DFT results

[DFT-r2SCAN] Pt2NiGe4 [R-3m, rhombohedral]: volume per atom = 16.6 A^3/atom
[DFT-r2SCAN] AgYbF4 [I4/mcm, tetragonal]: volume per atom = 13.9 A^3/atom
[DFT (LDA)] InY3S6 [R3, rhombohedral]: volume per atom = 23.2 A^3/atom
[r²SCAN+rVV10] Be11Cd3Te14 [P-4m2, tetragonal]: volume per atom = 24.9 A^3/atom